First-principles data

With PBEsol+SOC, we obtain for Co₇Ti in Fm3̄m (remark: doubtful) a calculated band gap of 0.00 eV.
With r2SCAN+rVV10, we obtain for In2Se3 in Cc a net magnetization of 0.00 μB/atom.
Calculations on PtCa₃ in Pnma with DFT (r2SCAN) yield a width of the hyperbolic frequency range of 0.00 eV and a mean ε2 over 800–2500 nm (interband only, no Drude term) of 29.
With r2SCAN+rVV10, we obtain for Mn₂CaSb₂ in P3̄m1 (300 K) a 50% thermal conductivity accumulation frequency at 100 nm grain size of 59 cm^-1 and a 90% thermal conductivity accumulation frequency at 100 nm grain size of 112 cm^-1.
Calculations on V_N in ZnCa₂N₂ in I4/mmm with DD-RSH-CAM (remark: further charges may be stable) yield an ε(+/0) − E_v of 2.02 eV and an E_c − ε(+/0) of 0.08 eV.
With HSE06 + SOC, we obtain for electrons in ZnCdTeSe in R3m a maximum power factor divided by relaxation time at 300 K of 1.4 ×10¹⁰ W/(m K² s), a maximum power factor divided by relaxation time at 600 K of 3.8 ×10¹⁰ W/(m K² s) and a maximum power factor divided by relaxation time at 900 K of 6.8 ×10¹⁰ W/(m K² s).
Calculations on WMn₃O₈ in P2 with SevenNet-l3i5 (machine-learned potential) (remark: not the ground state) yield a lowest zone-centre optic mode frequency (negative when imaginary) of 121.2 cm^-1.
With r2SCAN+rVV10, we obtain for the RbTmO₂ (101̄4)/ε-GaSe (0001) interface a W_sep of 0.29 J m-2, a shortest interatomic distance across the interface of 3.42 Å and a potential step due to the interface dipole of -0.51 eV.
Calculations on antimonous sulfate (Sb₂(SO₄)₃) in R3̄c with DFT (r2SCAN) yield a Sb 5s orbital occupancy per atom of 1.7, an occupied Sb 5s band centre relative to the VBM of -6.38 eV, a Sb 5p orbital occupancy per atom of 1.4, an occupied Sb 5p band centre relative to the VBM of -5.42 eV, a S 3p orbital occupancy per atom of 1.2 and an occupied S 3p band centre relative to the VBM of -6.93 eV.
Calculations on Pt₂Ni₇ in P3̄1m with EAM (force field) yield a lowest zone-centre optic mode frequency (negative when imaginary) of 87.37 cm^-1.
Calculations on potassium trithioantimonate(III) (K₃SbS₃) in P2₁3 with r2SCAN + SOC yield a spin-orbit-induced spin splitting in the valence band of 20 meV, a valence-band spin-splitting strength α_v of 0.19 eV Å and a spin splitting Δ_CB of 20 meV.
With r2SCAN+rVV10 with HSE06 band edges, we obtain for Cdᵢ in CdMgSe₂ in P3m1 (remark: further charges may be stable) an E_c − ε(2+/+) of 0.72 eV, an ε(+/0) − E_v of 1.86 eV and an E_c − ε(+/0) of 0.50 eV.
With r2SCAN with HSE06 band edges, we obtain for Zr_Bi in bismuth platinate (Bi₂Pt₂O₇) in Fd3̄m (Δμ from equilibrium with the host's decomposition products) (remark: further charges may be stable) a defect formation energy at mid-gap of 0.83 eV.
With DFT (r2SCAN), we obtain for Sn₂Pd₈As(112) in P4/mmm a surface energy per unit area of 1.28 J m-2.
With DFT (LDA), we obtain for ZnAg₂IrSc₄ in R3̄m (under an applied pressure of 8 GPa) a DOS near E_F (about ±0.2 eV) of 0.730 states/eV per atom.
Calculations on BaSnGe3O9 in P-6c2 with DFT (r2SCAN) (remark: signs depend on the cell's orientation) yield a piezoelectric stress constant (e22) of 0.05 C/m².